Calculated properties

Calculations on KBrF in I4/mmm with r²SCAN+rVV10 yield an energy of formation of -1.99 eV/atom.
With PBEsol+DMFT, we obtain for the (0 0 1) face of Al6Fe5 in Immm (11.8 Å film) a largest lasting moment of a d shell in the paramagnet of 1.836 μB and a largest instantaneous moment of a d shell of 2.255 μB.
Calculations on Au2AgTa in R3m with r²SCAN yield a resistivity times mean free path along worst axis of 12.8 ×10⁻¹⁶ Ω m².
Calculations on IrLa2Si2 in C2/m with r²SCAN yield a states at the Fermi level per eV per atom of its element (La 5d) of 0.87, a states at the Fermi level per eV per atom of its element (La 4f) of 0.090, a states at the Fermi level per eV per atom of its element (Ir 5d) of 0.51 and a states at the Fermi level per eV per atom of its element (Si 3p) of 0.47.